Calculated properties

Sr3GeN3 [R-3], (0001)-oriented surface / DFT-r2SCAN / surface formation energy: 0.70 J/m²
ZrAuGa [P-6m2], (0001)-oriented surface, outermost layer half a plane of Zr, subsurface Au / DFT-r2SCAN / surface formation energy: 1.69 J/m²
Nb2Mn [P42/mnm], (111)-oriented surface / DFT-r2SCAN / surface formation energy: 2.47 J/m²
Sc3IrAl3Ge2 [P-62m], (10-10) surface / DFT-r2SCAN / surface formation energy: 1.38 J/m²
Hf3Sn2 [P4/mbm], (111) surface / DFT-r2SCAN / surface formation energy: 1.49 J/m²
Mg2NiCu [Fm-3m], (110) surface, 8.7 Å film / LDA (VWN) (remark: doubtful: it includes the strain energy of another functional's geometry) / surface formation energy: 1.26 J/m²
NbMo3 [Immm], (103) surface / DFT-r2SCAN / surface formation energy: 3.16 J/m²
PbSn2S2Se [Cmc21], (110)-oriented surface, 17.0 Å slab / rev-vdW-DF2 (remark: doubtful: it includes the strain energy of another functional's geometry) / surface formation energy: 0.22 J/m²
C11b molybdenum digermanide, (100)-oriented surface, 9.9 Å slab / SCAN+rVV10 (remark: doubtful: it includes the strain energy of another functional's geometry) / surface formation energy: 2.43 J/m²
TeSeO4 [Ima2], (110) surface / DFT-r2SCAN (remark: may be polar) / surface formation energy: 0.69 J/m²
BiNb2S4 [Pmc21], (100) surface / r²SCAN+rVV10 / surface formation energy: 0.40 J/m²
WMn2B4 [Immm], (001)-oriented surface, outermost layer Mn, subsurface B / DFT-r2SCAN / surface formation energy: 2.29 J/m²